[DFT (PBEsol)] Pb2ZrNbO6 (R3m): formation energy = -2.26 eV per atom
[r2SCAN+rVV10] Sr2Au2Bi (Immm): states at Fermi level with spin-orbit coupling = 0.39 per eV per atom
[r2SCAN+rVV10] Bi10Te3 (R-3m): rms displacement along one axis at 0 K (Bi) = 0.039 Å, rms displacement along one axis at 0 K (Te) = 0.041 Å
[r2SCAN+U] MgFeP4O12 (C2/c): bulk over shear modulus = 1.62, longitudinal sound speed = 6.43 km/s, transverse sound speed = 3.74 km/s, mean sound speed = 4.15 km/s, Debye temperature = 540 K, minimum lattice thermal conductivity = 1.5 W/(m K)
[r2SCAN+U shifted to the HSE06 gap] thortveitite-type Cr2P2O7: onset of direct absorption at 1 per μm = 4.34 eV, computed onset above band gap = 0.23 eV, onset of direct absorption at 10 per μm = 7.37 eV, direct absorption at 589 nm = 0.00 per μm, efficiency of an ideal solar cell 0.5 μm thick by direct absorption = 0.0 %
[r2SCAN meta-GGA] SrLaPd4 (F-43m), (111) slab, Pd termination above La: work function = 3.42 eV
[r2SCAN meta-GGA] Mn6Ga5Al (Cmmm): mean Bader charge (Mn) = 0.21 e, mean Bader charge (Ga) = -0.41 e, mean Bader charge (Al) = 0.77 e
[r2SCAN meta-GGA] Y3Si2 (P4/mbm): states at the Fermi level per eV per atom of its element (Y 4d) = 0.65, states at the Fermi level per eV per atom of its element (Si 3p) = 0.16
[r2SCAN+rVV10 with HSE06 band edges] rhombohedral sodium bifluoride (01-12)/hexagonal zinc oxide (10-10) stack: valence offset (film less substrate) = -3.89 eV, conduction offset (film less substrate) = 3.00 eV
[HSE06 hybrid DFT] LiBiPd2O4 (P4/nmm): computed least direct gap = 2.19 eV, computed band gap with spin-orbit coupling = 1.65 eV, computed least direct gap with spin-orbit coupling = 2.19 eV
[r2SCAN meta-GGA] LaAgSbO (P4/nmm): field gradient Vzz (La) = 9.07 ×10²¹ V/m², field gradient's asymmetry (La) = 0.00, quadrupole coupling size (La) = 45.2 MHz, highest NQR line (La) = 9.68 MHz, field gradient Vzz (Ag) = -0.25 ×10²¹ V/m², field gradient's asymmetry (Ag) = 0.00
[r2SCAN meta-GGA] LaAgZn (C2/m): unscreened plasma energy of free electrons = 3.69 eV, least unscreened plasma energy over polarisations = 3.12 eV, lowest plasmon = 11.62 eV, plasmonic quality −ε1/ε2 at 633 nm = 0.79, sunlight absorbed by an opaque piece = 33 %, daylight through a 10 nm film = 35 %
[r2SCAN meta-GGA] Ti2NbPd (P4/mmm): states at the Fermi level = 0.78 per eV per atom
[r2SCAN shifted to the HSE06 gap] NaLiTiS3 (P21/m): refractive index at long wavelengths = 2.65, electronic permittivity = 7.05, refractive index at 589 nm = 3.43, birefringence at long wavelengths = 0.384, birefringence at 589 nm = 1.398, onset of direct absorption at 1 per μm = 1.86 eV
[r2SCAN meta-GGA] AgPN2 (I-42d) (remark: signs depend on the cell's orientation): Pockels coefficient (r41) = -1.44 pm/V, Pockels coefficient (r63) = -1.42 pm/V
[r2SCAN meta-GGA] Sc4MgRhIr2 (R-3m): formation energy = -0.89 eV per atom
[r2SCAN meta-GGA] Ba2Pd3PtGa4 (P-4m2) (remark: metallic, and in good metals electrons carry most of the heat): bulk over shear modulus = 6.13, longitudinal sound speed = 3.32 km/s, transverse sound speed = 1.21 km/s, mean sound speed = 1.38 km/s, Debye temperature = 148 K, minimum lattice thermal conductivity = 0.42 W/(m K)
[r2SCAN meta-GGA] RbK2HgF6 (P21/c): Neel temperature = 2.2 K, mean field temperature = 2.9 K, Curie Weiss temperature = -0.85 K, magnon bandwidth = 2.0 meV
[r2SCAN+rVV10 shifted to the HSE06 gap] Tl3US4 (Cmmm): refractive index at long wavelengths = 2.87, electronic permittivity = 8.22, refractive index at 589 nm = 3.15, birefringence at long wavelengths = 0.172, birefringence at 589 nm = 0.215, onset of direct absorption at 1 per μm = 1.07 eV
[r2SCAN meta-GGA] Sc2SiO5 (I41/amd), at 300 K: frequency below which heat is carried in 100 nm grains (50%) = 142 cm-1, frequency below which heat is carried in 100 nm grains (90%) = 294 cm-1
[r2SCAN+rVV10] P63/mmc Ru(0001) on Fm-3m K2O(111): shortest distance across = 3.20 Å, interface dipole = 3.14 eV
[r2SCAN meta-GGA] Sc4As2SbSe (P2/m), +2.4% biaxial strain in the (001) plane: volume = 22.4 Å³ per atom
[r2SCAN meta-GGA] PdPt6Zn (P4/mmm): shear modulus = 70.8 GPa, Young's modulus = 194 GPa, Poisson ratio = 0.37, density = 18.6 g/cm³, hydrostatic bulk modulus = 243 GPa, universal anisotropy index = 0.49
[r2SCAN with HSE06 band edges] Ca on 6H-SiC(0001) (remark: this method failed its lab check): electron barrier = 1.14 eV, hole barrier = 1.77 eV
[r2SCAN+U+rVV10] CrF5 (P21): energy above hull = 0.0 meV/atom, density = 3.20 g/cm³
[DFT (PBEsol)] Hf4CN3 (C2/c), +4.5% shear strain between [010] and [100]: density of states within about 0.4 eV of the Fermi level = 0.258 states/eV per atom, energy relative to the unstrained cell = 12.99 meV/atom, shear stress = 8.028 GPa
[r2SCAN+D3(BJ)] BiSbTe3 (R3m), freestanding sheet, 1 layer: cleavage energy = 0.33 J/m²
[r2SCAN meta-GGA] Hf7ZrO16 (P1): Frohlich mass (hole) = 2.3 m_e, Frohlich mass (electron) = 2.7 m_e
[r2SCAN meta-GGA] Sc2In4O9 (P-3c1): electrons per atom (filled shells, Sc 3d) = 1.1, band centre from the valence band top (filled shells, Sc 3d) = -2.28 eV, electrons per atom (filled shells, In 5s) = 0.5, band centre from the valence band top (filled shells, In 5s) = -4.49 eV, electrons per atom (filled shells, In 5p) = 0.7, band centre from the valence band top (filled shells, In 5p) = -2.76 eV
[r2SCAN meta-GGA] Ba2GdCu5S6 (C2/m): hole mass (along b) = 0.52 m_e, hole mass (at 11° from the normal to the ab plane) = 1.8 m_e, hole mass (at 11° from a) = 3.6 m_e
[r2SCAN meta-GGA] Nb2TiMoC4 (I-4m2): volume = 10.7 Å³ per atom
[r2SCAN+rVV10] niobium carbide (100)/1L-GaTe: unrelaxed work of separation = 0.491 J/m², spacing = 3.24 Å, work function of the contact = 3.67 eV, change of vacuum level on adding the sheet = 0.184 eV